First-principles data

Compound, Space group, Functional, Remark, Median energy of the optical transitions [eV]
MgSO4 (magnesium sulfate), I-4, r²SCAN, -, 13.66
tetragonal lead titanate, P4mm, r²SCAN, doubtful: it relaxed to a cell whose proportions differ from the given one's by over 8%, 6.490
MgZnC, P-43m, HSE06+BSE, -, 4.669
Ga2S2Te, I41md, DSH, -, 6.821